Mn2Fe4Al2C (space group P4/mmm) by r2SCAN meta-GGA → saturation magnetisation μ_0M_s 1.70 T, P(EF) -37 %